formula & symmetry & case & method & remark & result & experimental value \\
\hline
Mg4Bi2AsPO12 & Amm2 & - & GGA-PBEsol & - & maximum zone-centre vibrational frequency of the computational cell 1088 1/cm & - \\
Zr4CSb2N & P-3m1 & - & r²SCAN & - & density of states at the Fermi level 0.45 per eV per atom & - \\
NbCo5 & No. 65 & - & r²SCAN & - & σ_abs/V for a small spherical nanoparticle in water at λ = 400–700 nm 7.9 μm²/μm³; σ_abs/V for a small spherical nanoparticle in water at λ = 700–1350 nm 3.0 μm²/μm³ & - \\
TiTa2S4 & No. 12 & - & r²SCAN & - & enthalpy of formation -1.32 eV/atom & - \\
silver triflate(10-11) & No. 148 & top layer F, then AgO & r²SCAN+rVV10 & - & perpendicular relaxation of the outermost fluorine atoms away from the slab's central plane -0.21 Å & - \\
Sr2CaInO & No. 123 & - & r²SCAN+rVV10 & - & shear modulus G 32.6 GPa; Young's modulus E 79.4 GPa; Poisson's coefficient ν 0.22; crystallographic density Dx 4.40 g/cm3; incompressibility K 46.3 GPa; AU 0.53 & - \\
YPd7Bi2 & No. 139 & - & r²SCAN & - & σ_abs/V for a small spherical nanoparticle in water at λ = 400–700 nm 15 μm²/μm³; σ_abs/V for a small spherical nanoparticle in water at λ = 700–1350 nm 5.4 μm²/μm³ & - \\
NaBaSrO6I & No. 216 & - & WC & - & V/N 14.1 Å³ per atom & - \\
Ti6NSe2 & No. 12 & - & r²SCAN & - & intraband plasma frequency 2.44 eV; rms electron group velocity at EF 2.59 ×10⁵ m/s; ρ·λ 23.0 ×10⁻¹⁶ Ω m²; min. plasma freq. 2.22 eV; largest principal plasma frequency 2.66 eV; resistivity scaling figure of merit ρλ for the best axis 19.1 ×10⁻¹⁶ Ω m² & - \\
B3AlN3As & No. 6 & - & HSE & - & enthalpy of formation -0.53 eV/atom & - \\
Mg6Rh2Cu & No. 136 & - & r²SCAN & - & elastic stiffness constant C11 131 GPa; elastic stiffness constant C12 38.4 GPa; elastic stiffness constant C13 60.5 GPa; elastic stiffness constant C33 116 GPa; elastic stiffness constant C44 48.6 GPa; elastic stiffness constant C66 5.9 GPa & - \\
cubic hafnium tungstate & - & Al_Hf & r²SCAN with HSE06 band edges & further charges may be stable & zero-phonon energy for electron capture at a centre of charge 0 3.68 eV; relaxation energy E_rel (electron capture, initial charge 0) 1.60 eV; ⟨ħω⟩ (e⁻ capture, initial q = 0) 60 meV; HR factor S, lower limit (e⁻ capture, charge state 0) 26.7; classical electron capture barrier ΔEb (initial charge 0) 0.68 eV; emission peak energy for radiative electron capture in charge state 0 2.08 eV & - \\
CaCuZn4 & No. 51 & - & r²SCAN & - & intraband plasma frequency 5.59 eV; rms electron group velocity at EF 7.43 ×10⁵ m/s; ρ·λ 12.7 ×10⁻¹⁶ Ω m²; min. plasma freq. 3.88 eV; largest principal plasma frequency 6.62 eV; resistivity scaling figure of merit ρλ for the best axis 8.93 ×10⁻¹⁶ Ω m² & - \\
LiNbCl6 & R-3 & interstitial Li & r²SCAN+rVV10 with HSE06 band edges & further charges may be stable; The perfect crystal gains by a distortion that a defect or a carrier set off in another calculation, so it is probably unstable at 0 K, and these numbers are for the undistorted form & number of unpaired electrons per defect of charge +1 0.00; number of unpaired electrons per defect of charge 0 1 & - \\
V3Rh4Pd & No. 51 & - & r²SCAN & - & magnetization M 0.00 μB per atom & - \\
Rb2PdOSe & Imm2 & +5.4% shear strain between [010] and [001] & PET-OMat-S (machine-learned potential) & - & wavenumber of the lowest-lying optical phonon at the Brillouin zone centre (negative if imaginary) 45.02 1/cm & - \\
CaF2(110)/CeO2(110) stack, coincidence cell 2 & - & - & r²SCAN+rVV10 & - & work of separation 2.01 J/m2; minimum distance across the interface d_min 2.38 Å; interfacial dipole energy 0.155 eV & - \\
bismuth dioxide & No. 15 & H_i, μi fixed by the host's decomposition phases & r²SCAN with HSE06 band edges & further charges may be stable & formation energy with the Fermi level at midgap -0.19 eV & - \\
Na2SeI6 & R-3 & - & r²SCAN+rVV10 & - & ab-plane effective electron mass 2.8 m0; electron effective mass along the c axis 0.90 m0 & - \\
ZrPt6Zn & No. 123 & - & r²SCAN & - & Im ε_inter at ħω = 0.5 eV 20; Im ε_inter at ħω = 0.75 eV 29; Im ε_inter at ħω = 1 eV 31; Im ε_inter at ħω = 1.25 eV 37; Im ε_inter at ħω = 1.5 eV 33; Im ε_inter at ħω = 2 eV 31 & - \\
Mg4Pt7Ga6 & No. 229 & - & r²SCAN & - & elastic stiffness constant C11 216 GPa; elastic stiffness constant C12 106 GPa; elastic stiffness constant C44 45.3 GPa & - \\
Mn2RhSe4 & No. 12 & ↑↑↓ spin order & GGA-PBEsol & - & magnetization M 0.24 μB per atom & - \\
C12H9ClN4OS & No. 2 & - & r²SCAN+rVV10 & - & effective mass of holes in the [1−10] direction 30 m0 & - \\
alpha-tantalum & - & - & revTPSS & - & isotropic shear modulus 71.8 GPa; aggregate Young's modulus 193 GPa; isotropic Poisson ratio ν 0.346; C11 284 GPa; C12 172 GPa; C13 172 GPa & shear modulus = 70.5 GPa (polycrystal, 293 K, technically pure, vacuum-arc melted), Young's modulus = 186 GPa (bulk), Poisson's ratio = 0.342 (fiber), C11 = 260.9 GPa (single crystal, 298 K), C12 = 154.46 GPa (cubic, single crystal, 298 K) \\